When substitutional Y on the Hf site in a-O-Hf (33.3 at.% Hf, balance O) is calculated with HSE06 (remark: this method missed its lab check; a learned potential made the glass), the SD of vertical charge transition level from E_VBM across defect sites (q: 0 → -1) is 0.32 eV.